Simulation summary

molybdenum oxide Mo17O47 (space group P1); r²SCAN+U; net magnetic moment μ 0.00 μ_B/atom
Au2AgGa intermetallic (space group P1); r2SCAN; net magnetic moment μ 0.00 μ_B/atom
barium cobalt nickel arsenide BaCoNiAs2 (space group I-4m2); LAK; net magnetic moment μ 0.39 μ_B/atom
Fe5Co4Al intermetallic (space group P4/mmm); r2SCAN; net magnetic moment μ 2.00 μ_B/atom
CaIrFeGe2 (space group I-4m2); HSE06; net magnetic moment μ 0.42 μ_B/atom
potassium vanadium fluoride K2VF5 (space group Immm); r²SCAN+U; net magnetic moment μ 0.00 μ_B/atom
Co4Cu5Ni intermetallic (space group P2/m), uniaxial ε_[100] = +1.6%, ε⊥ = 0; EV93; net magnetic moment μ 0.74 μ_B/atom
cobalt silicide Co11Si5 (space group Pm-3m); r2SCAN; net magnetic moment μ 0.86 μ_B/atom
calcium cobalt nitride Ca3CoN3 (space group Cmcm); r2SCAN; net magnetic moment μ 0.00 μ_B/atom
plutonium chloride PuCl3 (space group P63/m); sX-LDA; net magnetic moment μ 1.25 μ_B/atom
sodium rhodium cadmium boride Na2Rh2Cd2B (space group I4/mmm); r2SCAN; net magnetic moment μ 0.00 μ_B/atom
lanthanum iron oxide LaFeO4 (space group I41/amd); r²SCAN+U; net magnetic moment μ 0.50 μ_B/atom
Co6PdNi intermetallic (space group P3m1); PBEsol; net magnetic moment μ 1.35 μ_B/atom
samarium ruthenium germanide SmRuGe (space group P4/nmm); r2SCAN; net magnetic moment μ 2.00 μ_B/atom
D03 NbTi3; PBEsol; net magnetic moment μ 0.00 μ_B/atom
lithium cobalt palladium oxide Li4CoPdO6 (space group C2); r²SCAN+U; net magnetic moment μ 0.00 μ_B/atom
ScInHfS5 (space group P-1); r²SCAN+rVV10; net magnetic moment μ 0.00 μ_B/atom
Mn5Ir intermetallic (space group Cmmm); LDA; net magnetic moment μ 0.00 μ_B/atom
Sr2VO3 (space group P-3m1); r²SCAN+U; net magnetic moment μ 0.00 μ_B/atom
Ti4Cr2C3P3 (space group C2/c); r2SCAN; net magnetic moment μ 0.00 μ_B/atom
sodium uranium oxide Na2UO4 (space group P2/m); r²SCAN+rVV10; net magnetic moment μ 0.00 μ_B/atom
C12H8CoN4O2 (space group P21/c); r²SCAN+rVV10; net magnetic moment μ 0.00 μ_B/atom
Cl5Cs2FIr(100) surface (space group I4mm), 7.1 Å thick film; r²SCAN+D3(BJ); net magnetic moment μ 0.11 μ_B/atom
cobalt manganese sulfide Co2MnS4 (space group Fd-3m); r2SCAN; net magnetic moment μ 0.00 μ_B/atom
thallium titanium oxide Tl2Ti2O7 (space group Fd-3m); r²SCAN+rVV10; net magnetic moment μ 0.00 μ_B/atom
Ta2NbRh intermetallic (space group Fm-3m); r2SCAN; net magnetic moment μ 0.00 μ_B/atom
RbNiPaTe4 (space group P21/m); r²SCAN+rVV10; net magnetic moment μ 0.02 μ_B/atom
Li2Pd4GeSi (space group P21/m); r²SCAN+rVV10; net magnetic moment μ 0.00 μ_B/atom
silver tin telluride Ag2SnTe3 (space group P-3m1); r²SCAN+rVV10; net magnetic moment μ 0.00 μ_B/atom
Hf4Ru7As6 (space group Im-3m); PBEsol; net magnetic moment μ 0.00 μ_B/atom
BLaNRu (space group P4/nmm); r2SCAN; net magnetic moment μ 0.00 μ_B/atom
neodymium yttrium sulfide NdY3S6 (space group P21/m), (001) surface plane, 10.6 Å thick film; PBEsol; net magnetic moment μ 0.30 μ_B/atom